DFT results

| compound | symmetry | method | remark | result |
|---|---|---|---|---|
| CrBrI2 | Cmcm, orthorhombic | rVV10 | not the ground state | total spin moment per formula unit 3.0 μB |
| (AsBr2Cl2)(BrCl2) | P21212 | r2SCAN+D4 | - | total magnetic moment 0.00 μB per formula unit |
| lead hexaselenohypodiphosphate | P2_1/c, monoclinic | r2SCAN+rVV10 | - | magnetic moment per formula unit 0.00 μB |
| AgGaAl2 | R-3m, rhombohedral | r2SCAN | - | magnetic moment per formula unit 0.00 μB |
| Sr3Cr2O6 | R-3c | r2SCAN | - | net magnetic moment 0.00 μB per formula unit |
| Y6Rh2O | P2_1/c, monoclinic | r2SCAN | - | net moment 0.52 μB/formula unit |
| Sr2Zr7O16 | R-3, rhombohedral | r2SCAN0 | - | magnetic moment per formula unit 0.00 μB |
| Dion–Jacobson CsNdTa2O7 | P4/mmm, tetragonal | r2SCAN | 4f moments left out | total magnetic moment 0.00 μB/formula unit |
| Y2Ni2In | Cmmm | r2SCAN | - | net magnetic moment 0.00 μB/formula unit |
| rock-salt uranium monoxide | - | r2SCAN+U | in its own antiferromagnetic order | net moment 0.00 μB per formula unit |
| MgCdCu2O4 | Pm | PBEsol | another spin order may be lower | total spin moment 1.21 μB per formula unit |
| CsKPuF6 | P-31c, trigonal | r2SCAN | - | magnetic moment 4.00 μB/formula unit |
| YScFe2Si2 | P4/nmm | r2SCAN | - | magnetic moment 0.00 μB per formula unit |
| Mn2Fe3Co3 | Pmm2, orthorhombic | PBEsol | doubtful; another spin order may be lower | net magnetic moment 2.18 μB per formula unit |
| Y3Cu4 | Immm, orthorhombic | MS2 | - | magnetic moment 0.00 μB/formula unit |
| TiCr2Te5S | Cm, monoclinic | r2SCAN+rVV10 | another spin order may be lower | magnetic moment per formula unit 5.36 μB |
| SrAg2GeS4 | I-42m, tetragonal | HSE06+D3 | - | net magnetic moment 0.00 μB per formula unit |
| Rb3NiF6 | C2/m | r2SCAN+U | the magnetic order is undecided | net moment 0.00 μB/formula unit |
| FeTa2Se4 | C2/m, monoclinic | r2SCAN | - | total magnetic moment per formula unit 0.00 μB |
| Bi2Ge3Se6 | R3m, rhombohedral | r2SCAN+rVV10 | - | net magnetic moment 0.00 μB per formula unit |
| MnZn15Ge16SbAs24P7 | P1, triclinic | r2SCAN | - | magnetic moment 0.00 μB/formula unit |
| OsC2O2I2 | P2_1/c, monoclinic | r2SCAN+rVV10 | - | magnetic moment 0.00 μB per formula unit |
| RbLiMnO3 | Cmcm, orthorhombic | r2SCAN+U | - | magnetic moment per formula unit 0.00 μB |
| BaCa3Ir | Pm-3m, cubic | r2SCAN | - | magnetic moment per formula unit 0.00 μB |
| V3Se4 | C2/m, monoclinic | r2SCAN | other calculations of this phase find no net moment | magnetic moment per formula unit 2.0 μB |
| NiCoF6 | P-1 | r2SCAN+U | - | total spin moment per formula unit 0.00 μB |
| SrPdH | P4/mmm, tetragonal | r2SCAN | - | net magnetic moment 0.00 μB/formula unit |
| RaMnCrO4 | Cc, monoclinic | r2SCAN | - | magnetic moment 3.00 μB/formula unit |
| NSF | P1, triclinic | r2SCAN+D4 | - | magnetic moment 0.00 μB per formula unit |
| Y2FeSnO7 | C2/m, monoclinic | r2SCAN+U | - | magnetic moment per formula unit 4.00 μB |
| Cu3Au-type Ni3In | - | r2SCAN+SOC | - | magnetic moment per formula unit 0.91 μB |
| ScCoB4 | Pbam, orthorhombic | r2SCAN | - | total magnetic moment 0.00 μB per formula unit |